Calculated properties

Crystal	Space group	Case	Functional	Remark	Surface energy σ [J m⁻²]
Mg4IrPdIn2	P-6m2	(11-20) surface, 4.6 Å film	LDA	doubtful: it includes the strain energy of another functional's geometry	1.12